DFT results

At the PBEsol+DMFT level, tetragonal ZrNi₂In₅ (space group No. 139) shows an electronic heat capacity coefficient of 8.192 mJ/(mol K²).
At the PBEsol+DMFT level, tetragonal Sc₄ZrFe₅ (space group No. 123) shows an electronic heat capacity coefficient of 95.03 mJ/(mol K²).
According to PBEsol+DMFT, orthorhombic SrCo₂Ge₂ (space group No. 69) has an electronic heat capacity coefficient of 6.320 mJ/(mol K²).
According to r2SCAN+U+rVV10, chalcophanite (ZnMn₃O₇·3H₂O) has a 50 K vibrational entropy of 12 J/(mol K), a 100 K vibrational entropy of 50 J/(mol K), a 200 K vibrational entropy of 156 J/(mol K), a 298 K vibrational entropy of 260 J/(mol K), a 600 K vibrational entropy of 504 J/(mol K) and a 1000 K vibrational entropy of 716 J/(mol K).